Simulation summary

With r2SCAN meta-GGA, we obtain for Ca<sub>3</sub>N<sub>5</sub>W<sub>3</sub> (P-1, No. 2) an elastic constant (C45) of -1.1 GPa, an elastic constant (C46) of -10.0 GPa and an elastic constant (C56) of -8.4 GPa.
With r2SCAN+U and HSE06, we obtain for BaMn<sub>2</sub>O<sub>9</sub>P<sub>2</sub> (C2, No. 5) an elastic constant (C46) of 11.0 GPa.
With r2SCAN meta-GGA, we obtain for Cu<sub>3</sub>F<sub>7</sub>Na (C2/c, No. 15) an elastic constant (C46) of -1.6 GPa.
Calculations on CoF<sub>6</sub>In (P-1, No. 2) with r2SCAN+U yield an elastic constant (C44) of 50.3 GPa, an elastic constant (C55) of 49.8 GPa, an elastic constant (C66) of 34.3 GPa, an elastic constant (C14) of -22.3 GPa, an elastic constant (C15) of -7.6 GPa and an elastic constant (C16) of 0.6 GPa.
Calculations on AsLa<sub>4</sub>Se<sub>3</sub> (Cmmm, No. 65) with r2SCAN+rVV10 yield an elastic constant (C11) of 124 GPa, an elastic constant (C12) of 20.0 GPa, an elastic constant (C13) of 78.1 GPa, an elastic constant (C22) of 181 GPa, an elastic constant (C23) of 20.4 GPa and an elastic constant (C33) of 126 GPa.
With r2SCAN meta-GGA, we obtain for Cd<sub>2</sub>OS (Cm, No. 8) an elastic constant (C11) of 113 GPa, an elastic constant (C12) of 53.6 GPa, an elastic constant (C13) of 57.9 GPa, an elastic constant (C22) of 106 GPa, an elastic constant (C23) of 56.9 GPa and an elastic constant (C33) of 78.2 GPa.
With r2SCAN meta-GGA, we obtain for Ca4RuN4 (P-1) an elastic constant (C11) of 159 GPa, an elastic constant (C12) of 60.8 GPa, an elastic constant (C13) of 57.2 GPa, an elastic constant (C22) of 213 GPa, an elastic constant (C23) of 65.8 GPa and an elastic constant (C33) of 163 GPa.
Calculations on NbO<sub>2</sub> (P2<sub>1</sub>/c, No. 14) with r2SCAN meta-GGA yield an elastic constant (C11) of 355 GPa, an elastic constant (C12) of 195 GPa, an elastic constant (C13) of 170 GPa, an elastic constant (C22) of 308 GPa, an elastic constant (C23) of 166 GPa and an elastic constant (C33) of 351 GPa.
Calculations on AlTi (Pmma, No. 51) with r2SCAN meta-GGA yield an elastic constant (C44) of 10.3 GPa, an elastic constant (C55) of 71.3 GPa and an elastic constant (C66) of 89.3 GPa.
Calculations on BaNi<sub>3</sub>Si<sub>2</sub> (P6<sub>3</sub>/mmc, No. 194) with r2SCAN meta-GGA yield an elastic constant (C11) of 173 GPa, an elastic constant (C12) of 119 GPa, an elastic constant (C13) of 39.6 GPa, an elastic constant (C33) of 162 GPa and an elastic constant (C44) of 38.5 GPa.
With r2SCAN meta-GGA, we obtain for Cr<sub>2</sub>Si<sub>2</sub>Y (I4/mmm, No. 139) an elastic constant (C11) of 157 GPa, an elastic constant (C12) of 75.9 GPa, an elastic constant (C13) of 56.0 GPa, an elastic constant (C33) of 220 GPa, an elastic constant (C44) of 89.5 GPa and an elastic constant (C66) of 73.0 GPa.
With r2SCAN meta-GGA, we obtain for As<sub>2</sub>STi<sub>5</sub> (Pbam, No. 55) an elastic constant (C44) of 109 GPa, an elastic constant (C55) of 108 GPa and an elastic constant (C66) of 66.6 GPa.